Computed values

Heusler InAg2Li (space group #225) by GGA-PBE → unit-cell volume 293.1 Å³, number of atoms in the cell 16
orthorhombic AsInS2Te (space group #44) by PET-OMAD-S (machine-learned potential) → unit-cell volume (Z = 4) 582.1 Å³, volume per atom 29.11 Å³
rhombohedral ZnMgS2 (space group #160) by HSE → unit-cell volume (hexagonal axes) 256.3 Å³, number of formula units Z 3
hexagonal CdRh3 (space group #194) by DFT-LDA → unit-cell volume (8 atoms) 115.5 Å³
tetragonal Ga3Ge (space group #123) by r²SCAN → unit-cell volume (4 atoms) 73.24 Å³
monoclinic Sb2STe2 (space group #11) by GGA-PBE → unit-cell volume 330.3 Å³, number of formula units Z 2
Au4Se4IBr3 (space group P1) by GGA-PBEsol → unit-cell volume (12 atoms) 337.3 Å³, volume per atom 28.11 Å³
Ba2CoReO6 (space group Fm-3m) by GGA-PBE → unit-cell volume 539.7 Å³, number of atoms in the cell 40